DFT results

Sr2AlGe3 in Pnma / GGA-PBEsol / Wulff-shape surface energy Σγ_hkl A_hkl/ΣA_hkl: 0.74 J/m^2 / relative area of the most exposed facet family in the Wulff construction: 28 % / Wulff shape flatness: 1.154 / crystal elongation from the Wulff construction: 1.02 / equilibrium crystal shape (ECS) sphericity Ψ: 0.95 / formation energy of a 5 nm nanoparticle: -0.385 eV atom⁻¹
HfZr2N3 in Immm / r²SCAN / Wulff-shape surface energy Σγ_hkl A_hkl/ΣA_hkl: 1.60 J/m^2 / relative area of the most exposed facet family in the Wulff construction: 66.2 % / Wulff shape flatness: 1 / crystal elongation from the Wulff construction: 1 / equilibrium crystal shape (ECS) sphericity Ψ: 0.81 / formation energy of a 5 nm nanoparticle: -1.747 eV atom⁻¹
Sc2HfN3 in C2/m / r2SCAN+rVV10 / Wulff-shape surface energy Σγ_hkl A_hkl/ΣA_hkl: 1.79 J/m^2 / Wulff shape flatness: 1 / crystal elongation from the Wulff construction: 1 / equilibrium crystal shape (ECS) sphericity Ψ: 0.81 / formation energy of a 5 nm nanoparticle: -2.058 eV atom⁻¹
Ba2RuH6 in Fm-3m / r2SCAN+rVV10 / Wulff-shape surface energy Σγ_hkl A_hkl/ΣA_hkl: 0.55 J/m^2 / relative area of the most exposed facet family in the Wulff construction: 100 % / Wulff shape flatness: 1 / crystal elongation from the Wulff construction: 1 / equilibrium crystal shape (ECS) sphericity Ψ: 0.85 / formation energy of a 5 nm nanoparticle: -0.607 eV atom⁻¹
Nb3Se4 in P6_3/m, face: (0 0 1) / GGA-PBEsol / Wulff-shape surface energy Σγ_hkl A_hkl/ΣA_hkl: 0.78 J/m^2 / relative area of the most exposed facet family in the Wulff construction: 52 % / Wulff shape flatness: 1 / crystal elongation from the Wulff construction: 1.3 / equilibrium crystal shape (ECS) sphericity Ψ: 0.93 / formation energy of a 5 nm nanoparticle: -0.807 eV atom⁻¹